CaYMg6 (Amm2) by r2SCAN -> net moment m per formula unit 0.00 μB
orthorhombic Hf5In (Cmmm) by r2SCAN -> net moment m per formula unit 0.00 μB
RuAl12 (Im-3) by r2SCAN -> net moment m per formula unit 0.00 μB
CrAs3O6 (Aem2) by r²SCAN+U -> net moment m per formula unit 0.00 μB